Q: What does r2SCAN+D3(BJ) give for P4Se4Br3Cl (Cm)?
A: The cell volume (24 atoms) is 608.9 Å³ and the volume per atom is 25.37 Å³.